Computed values

1. Magnéli phase Ti7O13: r2SCAN+U 3d-projected electron count per Ti site in the occupied bands 1.9, DOS-weighted average of E − E_VBM over occupied Ti 3d states -5.30 eV, 2p-projected electron count per O site in the occupied bands 4.9, DOS-weighted average of E − E_VBM over occupied O 2p states -5.03 eV
2. ScGe3Te6 (P21/m): r2SCAN+rVV10 3d-projected electron count per Sc site in the occupied bands 1.8, Sc 3d-band center vs. E_F (occupied states) -1.98 eV, 4s-projected electron count per Ge site in the occupied bands 1.7, Ge 4s-band center vs. E_F (occupied states) -8.19 eV, 4p-projected electron count per Ge site in the occupied bands 2.3, 5s-projected electron count per Te site in the occupied bands 1.8
3. Br7 Ir1 Te7 (P-1, no. 2): r2SCAN+rVV10 5d-projected electron count per Ir site in the occupied bands 8.1, DOS-weighted average of E − E_VBM over occupied Ir 5d states -2.59 eV, 5s-projected electron count per Te site in the occupied bands 1.9, DOS-weighted average of E − E_VBM over occupied Te 5s states -11.11 eV, 5p-projected electron count per Te site in the occupied bands 3.7, DOS-weighted average of E − E_VBM over occupied Te 5p states -3.32 eV
4. B6 Fe12 La1 (R-3m, no. 166): DFT (r2SCAN) 2p-projected electron count per B site in the occupied bands 2.8, B 2p-band center vs. E_F (occupied states) -4.13 eV
5. Bi6 O12 Zr1 (R-3, no. 148): DFT (r2SCAN) 6s-projected electron count per Bi site in the occupied bands 1.7, Bi 6s-band center vs. E_F (occupied states) -8.20 eV, 6p-projected electron count per Bi site in the occupied bands 1.3, Bi 6p-band center vs. E_F (occupied states) -3.86 eV, 4d-projected electron count per Zr site in the occupied bands 1.8, Zr 4d-band center vs. E_F (occupied states) -3.33 eV
6. rubidium tetrafluoroaluminate (P4/mmm, no. 123): DFT (r2SCAN) 4p-projected electron count per Rb site in the occupied bands 6.0, DOS-weighted average of E − E_VBM over occupied Rb 4p states -6.80 eV, 3p-projected electron count per Al site in the occupied bands 0.5, DOS-weighted average of E − E_VBM over occupied Al 3p states -3.50 eV, 2p-projected electron count per F site in the occupied bands 5.7, DOS-weighted average of E − E_VBM over occupied F 2p states -1.68 eV
7. Li6 Na1 O6 Sb1 (R-3m, no. 166): DFT (r2SCAN) 5s-projected electron count per Sb site in the occupied bands 0.7, DOS-weighted average of E − E_VBM over occupied Sb 5s states -7.10 eV, 5p-projected electron count per Sb site in the occupied bands 1.1, DOS-weighted average of E − E_VBM over occupied Sb 5p states -3.94 eV, 2p-projected electron count per O site in the occupied bands 5.3, DOS-weighted average of E − E_VBM over occupied O 2p states -1.67 eV
8. cubic double perovskite Ba2ZnUO6: DFT (r2SCAN) 5f-projected electron count per U site in the occupied bands 2.5, DOS-weighted average of E − E_VBM over occupied U 5f states -2.09 eV, 2p-projected electron count per O site in the occupied bands 4.9, DOS-weighted average of E − E_VBM over occupied O 2p states -2.19 eV
9. Pd1 Rh1 Sn1 Ti1 (I-4m2, no. 119): DFT (r2SCAN) 3d-projected electron count per Ti site in the occupied bands 2.8, Ti 3d-band center vs. E_F (occupied states) -2.33 eV, 4d-projected electron count per Rh site in the occupied bands 8.4, Rh 4d-band center vs. E_F (occupied states) -2.93 eV, 4d-projected electron count per Pd site in the occupied bands 9.3, Pd 4d-band center vs. E_F (occupied states) -3.99 eV
10. Fe4 Pd1 Zr1 (F-43m, no. 216): DFT (r2SCAN) 4d-projected electron count per Zr site in the occupied bands 3.2, Zr 4d-band center vs. E_F (occupied states) -2.40 eV, 3d-projected electron count per Fe site in the occupied bands 6.7, Fe 3d-band center vs. E_F (occupied states) -2.49 eV, 4d-projected electron count per Pd site in the occupied bands 9.2, Pd 4d-band center vs. E_F (occupied states) -3.31 eV
11. Fe1 Mg1 Y2 (P4/mmm, no. 123): DFT (r2SCAN) 4d-projected electron count per Y site in the occupied bands 2.4, Y 4d-band center vs. E_F (occupied states) -1.42 eV, 3d-projected electron count per Fe site in the occupied bands 6.7, Fe 3d-band center vs. E_F (occupied states) -2.28 eV
12. Na3 O8 Ru1 Sc3 (R-3m, no. 166): DFT (r2SCAN) 3d-projected electron count per Sc site in the occupied bands 1.2, DOS-weighted average of E − E_VBM over occupied Sc 3d states -4.36 eV, 4d-projected electron count per Ru site in the occupied bands 5.9, DOS-weighted average of E − E_VBM over occupied Ru 4d states -3.94 eV, 2p-projected electron count per O site in the occupied bands 5.0, DOS-weighted average of E − E_VBM over occupied O 2p states -3.92 eV
13. lanthanum yttrium sulfide (Pnma, no. 62): r2SCAN+rVV10 5d-projected electron count per La site in the occupied bands 1.7, 4f-projected electron count per La site in the occupied bands 0.2, DOS-weighted average of E − E_VBM over occupied La 4f states -1.34 eV, 4d-projected electron count per Y site in the occupied bands 1.8, 3p-projected electron count per S site in the occupied bands 4.8, DOS-weighted average of E − E_VBM over occupied S 3p states -1.76 eV
14. Ge1 Pt2 (P4/nmm, no. 129): DFT (r2SCAN) 5d-projected electron count per Pt site in the occupied bands 9.0, Pt 5d-band center vs. E_F (occupied states) -3.85 eV, 4s-projected electron count per Ge site in the occupied bands 1.4, Ge 4s-band center vs. E_F (occupied states) -10.10 eV, 4p-projected electron count per Ge site in the occupied bands 2.7, Ge 4p-band center vs. E_F (occupied states) -5.36 eV
15. Co3 La8 Pd2 (C2/m, no. 12): DFT (r2SCAN) 4d-projected electron count per Pd site in the occupied bands 9.2, Pd 4d-band center vs. E_F (occupied states) -3.66 eV
16. Ge10 Ni4 Yb5 (P4/mbm, no. 127): DFT (r2SCAN) 5d-projected electron count per Yb site in the occupied bands 2.1, Yb 5d-band center vs. E_F (occupied states) -4.20 eV, 4f-projected electron count per Yb site in the occupied bands 13.7, Yb 4f-band center vs. E_F (occupied states) -0.34 eV, 3d-projected electron count per Ni site in the occupied bands 8.8, Ni 3d-band center vs. E_F (occupied states) -2.35 eV
17. La2CuGa (P4/mmm): DFT (r2SCAN) 4s-projected electron count per Ga site in the occupied bands 1.2, Ga 4s-band center vs. E_F (occupied states) -5.92 eV, 4p-projected electron count per Ga site in the occupied bands 1.9, Ga 4p-band center vs. E_F (occupied states) -1.43 eV
18. Ca1 Ga6 Ir4 (I-42m, no. 121): DFT (r2SCAN) 5d-projected electron count per Ir site in the occupied bands 8.1, Ir 5d-band center vs. E_F (occupied states) -2.55 eV, 4s-projected electron count per Ga site in the occupied bands 1.2, Ga 4s-band center vs. E_F (occupied states) -6.15 eV, 4p-projected electron count per Ga site in the occupied bands 2.0, Ga 4p-band center vs. E_F (occupied states) -3.31 eV
19. Hg1 Mg1 O4 Pt1 (Imma, no. 74): DFT (r2SCAN) 5d-projected electron count per Hg site in the occupied bands 9.9, DOS-weighted average of E − E_VBM over occupied Hg 5d states -5.51 eV, 5d-projected electron count per Pt site in the occupied bands 7.7, DOS-weighted average of E − E_VBM over occupied Pt 5d states -3.58 eV, 2p-projected electron count per O site in the occupied bands 5.1, DOS-weighted average of E − E_VBM over occupied O 2p states -3.49 eV
20. Cr1 F6 In2 (P-1, no. 2): r2SCAN+U 2p-projected electron count per F site in the occupied bands 5.6, DOS-weighted average of E − E_VBM over occupied F 2p states -5.79 eV
21. CuCoGaO4 (Imma): r2SCAN+U 3d-projected electron count per Cu site in the occupied bands 9.0, DOS-weighted average of E − E_VBM over occupied Cu 3d states -5.04 eV, 3d-projected electron count per Co site in the occupied bands 7.1, DOS-weighted average of E − E_VBM over occupied Co 3d states -2.86 eV, 4s-projected electron count per Ga site in the occupied bands 0.5, DOS-weighted average of E − E_VBM over occupied Ga 4s states -6.30 eV
22. Cl6 K1 Mo1 (Cm, no. 8): r2SCAN+U+rVV10 3p-projected electron count per K site in the occupied bands 6.0, DOS-weighted average of E − E_VBM over occupied K 3p states -11.79 eV, 4d-projected electron count per Mo site in the occupied bands 4.4, 3p-projected electron count per Cl site in the occupied bands 5.3, DOS-weighted average of E − E_VBM over occupied Cl 3p states -1.90 eV
23. Au6 Ba1 Sb4 (P-6, no. 174): DFT (r2SCAN) 5p-projected electron count per Ba site in the occupied bands 6.0, Ba 5p-band center vs. E_F (occupied states) -14.23 eV, 5d-projected electron count per Au site in the occupied bands 9.7, Au 5d-band center vs. E_F (occupied states) -4.80 eV, 5s-projected electron count per Sb site in the occupied bands 1.8, Sb 5s-band center vs. E_F (occupied states) -9.59 eV
24. Hf1 Ni3 (P6_3/mmc, no. 194): DFT (r2SCAN) 5d-projected electron count per Hf site in the occupied bands 3.3, Hf 5d-band center vs. E_F (occupied states) -3.18 eV, 3d-projected electron count per Ni site in the occupied bands 8.8, Ni 3d-band center vs. E_F (occupied states) -2.21 eV